Computed values

r2SCAN+rVV10 shifted to the HSE06 gap run on C₂₂H₂₄Cl₂Cu₂F₂N₄O₁₂ (#2) finished: absorption threshold for vertical transitions at α = 1 μm⁻¹ = 3.15 eV, calculated blueshift of the absorption onset from the bandgap = 0.00 eV, absorption threshold for vertical transitions at α = 10 μm⁻¹ = 3.15 eV, coefficient of direct absorption for 589 nm light = 0.00 per μm, ideal solar cell efficiency for a 0.5 μm thick absorber with direct absorption only = 2.0 %
r2SCAN+rVV10 shifted to the HSE06 gap run on PbBiO₂F (#156) finished: absorption threshold for vertical transitions at α = 1 μm⁻¹ = 3.55 eV, calculated blueshift of the absorption onset from the bandgap = 0.42 eV, absorption threshold for vertical transitions at α = 10 μm⁻¹ = 4.08 eV, coefficient of direct absorption for 589 nm light = 0.00 per μm, ideal solar cell efficiency for a 0.5 μm thick absorber with direct absorption only = 0.9 %
r2SCAN shifted to the HSE06 gap run on defect chalcopyrite CdGa₂S₄ (#82) finished: absorption threshold for vertical transitions at α = 1 μm⁻¹ = 3.33 eV, calculated blueshift of the absorption onset from the bandgap = 0.03 eV, absorption threshold for vertical transitions at α = 10 μm⁻¹ = 4.22 eV, coefficient of direct absorption for 589 nm light = 0.00 per μm, ideal solar cell efficiency for a 0.5 μm thick absorber with direct absorption only = 2.0 %
r2SCAN shifted to the HSE06 gap run on Rb₂SnF₆ (#164) finished: absorption threshold for vertical transitions at α = 1 μm⁻¹ = 8.12 eV, calculated blueshift of the absorption onset from the bandgap = 0.19 eV, absorption threshold for vertical transitions at α = 10 μm⁻¹ = 8.54 eV, coefficient of direct absorption for 589 nm light = 0.00 per μm, ideal solar cell efficiency for a 0.5 μm thick absorber with direct absorption only = 0.0 %
r2SCAN+rVV10 shifted to the HSE06 gap run on Na₁₀Se₄S (#87) finished: absorption threshold for vertical transitions at α = 1 μm⁻¹ = 3.14 eV, calculated blueshift of the absorption onset from the bandgap = 0.01 eV, absorption threshold for vertical transitions at α = 10 μm⁻¹ = 3.93 eV, coefficient of direct absorption for 589 nm light = 0.00 per μm, ideal solar cell efficiency for a 0.5 μm thick absorber with direct absorption only = 3.1 %
r2SCAN shifted to the HSE06 gap run on BaLa₂CdO₅ (#140) finished: absorption threshold for vertical transitions at α = 1 μm⁻¹ = 4.43 eV, calculated blueshift of the absorption onset from the bandgap = 0.14 eV, absorption threshold for vertical transitions at α = 10 μm⁻¹ = 5.24 eV, coefficient of direct absorption for 589 nm light = 0.00 per μm, ideal solar cell efficiency for a 0.5 μm thick absorber with direct absorption only = 0.0 %
r2SCAN+rVV10 shifted to the HSE06 gap run on K2CaCuBr5 (Cmc21) finished: absorption threshold for vertical transitions at α = 1 μm⁻¹ = 3.91 eV, calculated blueshift of the absorption onset from the bandgap = 0.08 eV, absorption threshold for vertical transitions at α = 10 μm⁻¹ = 5.38 eV, coefficient of direct absorption for 589 nm light = 0.00 per μm, ideal solar cell efficiency for a 0.5 μm thick absorber with direct absorption only = 0.1 %
r2SCAN+rVV10 shifted to the HSE06 gap run on Na4SrGe2Se6 (C2) finished: absorption threshold for vertical transitions at α = 1 μm⁻¹ = 3.29 eV, calculated blueshift of the absorption onset from the bandgap = 0.21 eV, absorption threshold for vertical transitions at α = 10 μm⁻¹ = 3.38 eV, coefficient of direct absorption for 589 nm light = 0.00 per μm, ideal solar cell efficiency for a 0.5 μm thick absorber with direct absorption only = 2.2 %
r2SCAN shifted to the HSE06 gap run on NpO2(IO3) (Pna21) finished: absorption threshold for vertical transitions at α = 1 μm⁻¹ = 3.97 eV, calculated blueshift of the absorption onset from the bandgap = 0.02 eV, coefficient of direct absorption for 589 nm light = 0.00 per μm, ideal solar cell efficiency for a 0.5 μm thick absorber with direct absorption only = 0.0 %
r2SCAN shifted to the HSE06 gap run on Na2Nb4O7(SeO3)4 (P-1) finished: absorption threshold for vertical transitions at α = 1 μm⁻¹ = 4.17 eV, calculated blueshift of the absorption onset from the bandgap = 0.33 eV, absorption threshold for vertical transitions at α = 10 μm⁻¹ = 4.66 eV, coefficient of direct absorption for 589 nm light = 0.00 per μm, ideal solar cell efficiency for a 0.5 μm thick absorber with direct absorption only = 0.0 %
r2SCAN+rVV10 shifted to the HSE06 gap run on Ag₂CdSnBr₆ (#146) finished: absorption threshold for vertical transitions at α = 1 μm⁻¹ = 3.32 eV, calculated blueshift of the absorption onset from the bandgap = 0.35 eV, absorption threshold for vertical transitions at α = 10 μm⁻¹ = 3.38 eV, coefficient of direct absorption for 589 nm light = 0.00 per μm, ideal solar cell efficiency for a 0.5 μm thick absorber with direct absorption only = 1.9 %
r2SCAN shifted to the HSE06 gap run on langasite-type Ba₃Ga₃NbSi₂O₁₄ finished: absorption threshold for vertical transitions at α = 1 μm⁻¹ = 5.31 eV, calculated blueshift of the absorption onset from the bandgap = 0.10 eV, absorption threshold for vertical transitions at α = 10 μm⁻¹ = 5.32 eV, coefficient of direct absorption for 589 nm light = 0.00 per μm, ideal solar cell efficiency for a 0.5 μm thick absorber with direct absorption only = 0.0 %
r2SCAN+rVV10 shifted to the HSE06 gap run on Tl₂Cu(SeO₃)₂ (#12) finished: absorption threshold for vertical transitions at α = 1 μm⁻¹ = 2.87 eV, calculated blueshift of the absorption onset from the bandgap = 0.04 eV, absorption threshold for vertical transitions at α = 10 μm⁻¹ = 3.66 eV, coefficient of direct absorption for 589 nm light = 0.00 per μm, ideal solar cell efficiency for a 0.5 μm thick absorber with direct absorption only = 5.6 %
r2SCAN shifted to the HSE06 gap run on CsEuW₂O₈ (#15) finished: absorption threshold for vertical transitions at α = 1 μm⁻¹ = 3.07 eV, calculated blueshift of the absorption onset from the bandgap = 0.09 eV, absorption threshold for vertical transitions at α = 10 μm⁻¹ = 3.16 eV, coefficient of direct absorption for 589 nm light = 0.00 per μm, ideal solar cell efficiency for a 0.5 μm thick absorber with direct absorption only = 4.0 %
r2SCAN shifted to the HSE06 gap run on Na₂Pb(SeO₄)₂ (#166) finished: absorption threshold for vertical transitions at α = 1 μm⁻¹ = 5.73 eV, calculated blueshift of the absorption onset from the bandgap = 0.72 eV, absorption threshold for vertical transitions at α = 10 μm⁻¹ = 5.81 eV, coefficient of direct absorption for 589 nm light = 0.00 per μm, ideal solar cell efficiency for a 0.5 μm thick absorber with direct absorption only = 0.0 %
r2SCAN+rVV10 shifted to the HSE06 gap run on KCaBeCl₅ (#15) finished: absorption threshold for vertical transitions at α = 1 μm⁻¹ = 7.25 eV, calculated blueshift of the absorption onset from the bandgap = 0.15 eV, absorption threshold for vertical transitions at α = 10 μm⁻¹ = 7.53 eV, coefficient of direct absorption for 589 nm light = 0.00 per μm, ideal solar cell efficiency for a 0.5 μm thick absorber with direct absorption only = 0.0 %